{"compound": "TaNbWSi6", "space_group": "P2, No. 3", "method": "PET-MAD-S 1.6 (machine-learned potential)", "volume of the unit cell (Z = 1) [Å³]": 125.6}
{"compound": "Fe2P-type Pd2Ge", "method": "SevenNet-l3i5 (machine-learned potential)", "volume of the unit cell (9 atoms) [Å³]": 139.6}
{"compound": "tin dioxide (SnO2)", "space_group": "P42/nmc, No. 137", "method": "SevenNet-l3i5 (machine-learned potential)", "unit cell volume [Å³]": 71.45, "number of atoms in the cell": 6}
{"compound": "RhPSe", "space_group": "P213", "method": "DFT-r2SCAN", "unit cell volume [Å³]": 197.8, "number of atoms in the cell": 12}